First-principles data

compound	space group	theory	remark	result
Lu₂InGa₂N₅	I4mm, tetragonal	PET-OMAD-S (machine-learned potential)	-	cell volume V 231.3 Å³; number of atoms in the cell 20
BaPtTe	P6₃/mmc, hexagonal	PBEsol	-	unit cell volume 168.5 Å³; number of atoms in the cell 6
O3-NaCoO₂	R3̄m, rhombohedral	WC	-	unit cell volume (hexagonal axes) 112.5 Å³; number of formula units Z 3; volume per atom 9.378 Å³
MnTe₅F	P1̄, triclinic	rev-vdW-DF2	-	cell volume V (7 atoms) 190.2 Å³; volume per atom 27.17 Å³
CdMn₂SiO₆	P3̄m1, trigonal	PBEsol	not the ground state	conventional cell volume 108.6 Å³; number of atoms in the cell 10
ordered Hf₀.₅Zr₀.₅Si₀.₅Ge₀.₅O₄	I4̄m2, tetragonal	LDA	-	volume of the unit cell 263.9 Å³; number of atoms in the cell 24; volume per atom 10.99 Å³
Ti₂GaN	P6₃/mmc, hexagonal	AM05	-	volume of the conventional unit cell (8 atoms) 101.0 Å³
Li₄(O₂)₉	P2₁/c, monoclinic	r2SCAN	-	unit cell volume 622.2 Å³; number of formula units Z 2; volume per atom 14.14 Å³
ordered Li₃SCl₀.₅I₀.₅	P4/mmm, tetragonal	PBE+D3(BJ)	-	unit cell volume (10 atoms) 190.8 Å³
O3-NaRhO₂	-	PET-OMat-S (machine-learned potential)	-	volume of the conventional unit cell (hexagonal axes, 12 atoms) 133.5 Å³
KHf₈C₂N₈	P2/m, monoclinic	r2SCAN	-	unit cell volume 266.2 Å³; number of atoms in the cell 19
Sc₂Co₃Ga	R3̄m, rhombohedral	MACE-MPA-0 (machine-learned potential)	-	cell volume V (hexagonal axes, Z = 3) 255.8 Å³; volume per atom 14.21 Å³
AuBi₃	Fm3̄m, cubic	LDA	-	conventional cell volume 417.7 Å³; number of formula units Z 4
Zn₃InAl	P6₃mc, hexagonal	r2SCAN	-	cell volume (Z = 2) 172.1 Å³
MnTaOF5·4H2O	P21	r2SCAN+U+rVV10	-	unit cell volume 398.0 Å³; number of atoms in the cell 40
BaCdAg₂Zn	F222, orthorhombic	r2SCAN	-	unit cell volume 502.1 Å³; number of formula units Z 4
BaAg₂O₂	I4₁/amd, tetragonal	AM05	-	cell volume (20 atoms) 365.0 Å³
Zr16Co2As17	P-3m1	r2SCAN	-	unit cell volume 701.8 Å³; number of atoms in the cell 35; volume per atom 20.05 Å³
LaIrSi	P4/nmm, tetragonal	r2SCAN+rVV10	-	unit cell volume 129.2 Å³; number of formula units Z 2
ordered AgSe₀.₅S₁.₅	Cc, monoclinic	r2SCAN	-	unit cell volume 540.2 Å³; number of atoms in the cell 24
In2Ga3As5	Imm2	r2SCAN	-	unit cell volume 498.8 Å³; number of formula units Z 2
FeIr₃Ga₄	Im3̄m, cubic	BEEF-vdW	-	conventional cell volume 222.3 Å³; number of atoms in the cell 16
Ba₅In₄Te₄S₇	Imm2, orthorhombic	HSE06+D3	-	unit cell volume (40 atoms) 1208 Å³
Cs₃Pm₃PuS₈	R3̄m, rhombohedral	r2SCAN+rVV10	-	unit cell volume (hexagonal axes, 45 atoms) 1437 Å³